At the DFT-r2SCAN level, Zr$_5$Pb$_3$O (space group P6$_3$/mcm) shows a volume of the conventional unit cell of 369.4 Å³, a number of formula units Z of 2 and a volume per atom of 20.52 Å³.

According to revTPSS, Pd (space group Fm-3m) has a unit cell volume (4 atoms) of 58.31 Å³.

According to PBE0, KZn4(BO3)3 (space group P2/c) has a cell volume of 440.6 Å³ and a number of formula units Z of 2.

According to rVV10, Hf2SnSTe5 (space group Cm) has a conventional cell volume (Z = 2) of 566.3 Å³.

According to DFT-r2SCAN, Ni$_3$Cd$_2$Ga$_2$ (space group I4/mmm) has a unit cell volume (14 atoms) of 196.1 Å³ and a volume per atom of 14.01 Å³.

At the r2SCAN+rVV10 level, LuBiO$_3$ (space group Pnma) shows a cell volume (Z = 4) of 309.6 Å³ and a volume per atom of 15.48 Å³.

According to DFT-r2SCAN, La$_2$Pd$_4$AuGe$_3$ (space group P$\bar{4}$m2) has a volume of the conventional unit cell of 199.0 Å³ and a number of atoms in the cell of 10.

According to DFT-HSE06, Rb$_2$NbO$_3$F (space group I4mm) has a volume of the unit cell (14 atoms) of 233.5 Å³.

At the DFT-PBE level, ZrTiN$_2$ (space group R$\bar{3}$m) shows a unit cell volume (hexagonal axes) of 130.6 Å³, a number of atoms in the cell of 12 and a volume per atom of 10.88 Å³.

According to DFT-r2SCAN, CaLaIn$_2$ (space group Fm$\bar{3}$m) has a conventional cell volume of 476.3 Å³ and a number of formula units Z of 4.

According to DFT-r2SCAN, α-Li$_2$O has a unit cell volume of 98.77 Å³ and a number of formula units Z of 4.

According to GFN1-xTB (tight binding), Ag$_4$Cl$_2$IBr (space group C2) has a unit cell volume of 491.0 Å³, a number of formula units Z of 2 and a volume per atom of 30.69 Å³.

According to DFT-r2SCAN, DyCd$_8$ (space group I4/mmm) has a cell volume V (Z = 2) of 398.3 Å³.

According to rVV10, HfSn$_4$S$_{10}$ (space group P$\bar{3}$m1) has a volume of the conventional unit cell of 351.6 Å³ and a number of atoms in the cell of 15.

At the MACE-MPA-0 (machine-learned potential) level, Sr$_2$Cd$_2$SiGe (space group P4mm) shows a unit cell volume of 159.1 Å³ and a number of formula units Z of 1.

At the DFT-r2SCAN level, Sr5Pt6Ga6 (space group Im-3m) shows a unit cell volume of 751.1 Å³ and a number of formula units Z of 2.